Calculated properties

amorphous Sb39As22Te39 / r2SCAN with HSE06's shift (remark: a learned potential made the glass) / refractive index at 1550 nm 5.175
Se59Ge25Sb16 glass / r2SCAN with HSE06's shift (remark: a learned potential made the glass) / refractive index at 1550 nm 2.997
amorphous Ge42Se58 / r2SCAN with HSE06's shift (remark: a learned potential made the glass) / refractive index at 1550 nm 2.886
Se69As31 glass / r2SCAN with HSE06's shift (remark: a learned potential made the glass) / refractive index at 1550 nm 2.814
S59Te22Ge19 glass / r2SCAN with HSE06's shift (remark: a learned potential made the glass) / refractive index at 1550 nm 2.484
Se31Te28Ge22As19 glass / r2SCAN with HSE06's shift (remark: a learned potential made the glass) / refractive index at 1550 nm 3.240
Ge37Te32Si31 glass / r2SCAN with HSE06's shift (remark: a learned potential made the glass) / refractive index at 1550 nm 4.461
Te68Sb25Ge7 glass / r2SCAN with HSE06's shift (remark: a learned potential made the glass) / refractive index at 1550 nm 4.872
Se51As49 glass / r2SCAN with HSE06's shift (remark: a learned potential made the glass) / refractive index at 1550 nm 3.000
amorphous Sb41Te31Se28 / r2SCAN with HSE06's shift (remark: a learned potential made the glass) / refractive index at 1550 nm 4.371